{"formula": "orthorhombic VW", "sg": "Cmme, no. 67", "xc": "PET-OMAD-S (machine-learned potential)", "unit cell volume (8 atoms) [Å³]": 115.3}
{"formula": "tetragonal Zn2SSe", "sg": "I41/amd, no. 141", "xc": "DFT (PBEsol)", "unit-cell volume [Å³]": 273.5, "number of formula units Z": 4}